Q: What does Boltzmann equation in r2SCAN+rVV10 give for thallium niobium selenide (TlNbSe<sub>3</sub>) (space group No. 14) (temperature: 300)?
A: The average lattice thermal conductivity at room temperature from the Boltzmann transport equation with r2SCAN is 0.75 W/(m·K), the minimum over directions of the lattice thermal conductivity κ<sub>l</sub> at room temperature from r2SCAN Boltzmann transport is 0.36 W/(m·K), the max-to-min anisotropy ratio of the phonon thermal conductivity at room temperature from r²SCAN BTE calculations is 4.17, the average phonon linewidth-to-frequency ratio at room temperature from the Boltzmann transport equation with r2SCAN is 5.00 % and the ratio of coherence conductivity κ<sub>c</sub> to total lattice thermal conductivity κ<sub>L</sub> at room temperature (BTE with the r2SCAN functional) is 18.00 %.

Task: estimate the Boltzmann equation in r2SCAN result for BaMnTeO<sub>6</sub> (space group No. 163) (temperature: 300) (remark: without scattering by spins).
Answer: average lattice thermal conductivity at room temperature from the Boltzmann transport equation with r2SCAN 7.42 W/(m·K), r2SCAN phonon thermal conductivity κ<sub>ph</sub> in the direction of poorest heat conduction at room temperature 4.32 W/(m·K) and max-to-min anisotropy ratio of the phonon thermal conductivity at room temperature from r²SCAN BTE calculations 2.08

Task: estimate the Boltzmann equation in r2SCAN result for CsGaSi7Te12 (space group P1) (temperature: 300).
Answer: average lattice thermal conductivity at room temperature from the Boltzmann transport equation with r2SCAN 0.14 W/(m·K), minimum over directions of the lattice thermal conductivity κ<sub>l</sub> at room temperature from r2SCAN Boltzmann transport 0.13 W/(m·K), max-to-min anisotropy ratio of the phonon thermal conductivity at room temperature from r²SCAN BTE calculations 1.18, average phonon linewidth-to-frequency ratio at room temperature from the Boltzmann transport equation with r2SCAN 7.89 % and ratio of coherence conductivity κ<sub>c</sub> to total lattice thermal conductivity κ<sub>L</sub> at room temperature (BTE with the r2SCAN functional) 62.91 %

Task: estimate the Boltzmann equation in r2SCAN result for TlPb<sub>6</sub>BiNiSi<sub>6</sub>O<sub>21</sub> (space group No. 161) (temperature: 300) (remark: without scattering by spins).
Answer: average lattice thermal conductivity at room temperature from the Boltzmann transport equation with r2SCAN 0.71 W/(m·K), minimum over directions of the lattice thermal conductivity κ<sub>l</sub> at room temperature from r2SCAN Boltzmann transport 0.61 W/(m·K) and max-to-min anisotropy ratio of the phonon thermal conductivity at room temperature from r²SCAN BTE calculations 1.48

Task: estimate the Boltzmann equation in r2SCAN result for aluminum bismuth antimonide (Al<sub>4</sub>BiSb<sub>3</sub>) (space group No. 160) (temperature: 300).
Answer: average lattice thermal conductivity at room temperature from the Boltzmann transport equation with r2SCAN 28.10 W/(m·K), r2SCAN phonon thermal conductivity κ<sub>ph</sub> in the direction of poorest heat conduction at room temperature 17.82 W/(m·K), lattice thermal conductivity anisotropy κ<sub>max</sub>/κ<sub>min</sub> at room temperature (r2SCAN) 1.9, mean phonon Γ/ω (r2SCAN, 300 K) 0.2 % and ratio of coherence conductivity κ<sub>c</sub> to total lattice thermal conductivity κ<sub>L</sub> at room temperature (BTE with the r2SCAN functional) 0.57 %